DFT results

r²SCAN+U predicts that Ni2FeNbO6 [R3] has a formation energy from the elements of -2.0 eV/atom.